Computed values

DFT-PBE gives orthorhombic Cu1 Na1 Se3 Zr1 (No. 63) a unit cell volume of 539.8 Å³ and a number of atoms in the cell of 24. TM gives orthorhombic SrCl₂ (strontium chloride) (No. 62) a cell volume (12 atoms) of 352.0 Å³. DFT (LDA) predicts that tetragonal Cu1 Hf1 Sc2 (No. 123) has a unit cell volume of 74.17 Å³, a number of atoms in the cell of 4 and a volume per atom of 18.54 Å³. HSE06+D3(BJ) predicts that HfW3Se7Te (P3m1) has a unit-cell volume (12 atoms) of 245.4 Å³. DFT-r2SCAN predicts that cubic Mo1 Ta1 W2 (No. 225) has a cell volume of 261.0 Å³, a number of formula units Z of 4 and a volume per atom of 16.31 Å³. DFT-r2SCAN predicts that monoclinic Ca2 H3 In1 O4 (No. 11) has a cell volume of 263.2 Å³ and a number of formula units Z of 2. r2SCAN+rVV10 predicts that trigonal Ru1 Ta2 V3 (No. 164) has a volume of the conventional unit cell (6 atoms) of 87.66 Å³. DFT-PBE predicts that LuNi5Sn (Pnma) has a volume of the conventional unit cell of 391.4 Å³ and a number of formula units Z of 4. PET-OMAD-S (machine-learned potential) gives cubic Ag1 Pd2 Sn1 (No. 216) a cell volume of 262.4 Å³ and a number of formula units Z of 4. DFT-PBE predicts that monoclinic Al3 As2 Bi1 O12 (No. 5) has a volume of the unit cell (Z = 2) of 550.8 Å³. DFT-PBEsol predicts that hexagonal TiAl (titanium aluminide) (No. 187) has a unit cell volume (Z = 1) of 32.46 Å³. DFT-r2SCAN gives hexagonal Pt1 Sn1 Y1 (No. 189) a unit cell volume of 194.8 Å³ and a number of formula units Z of 3.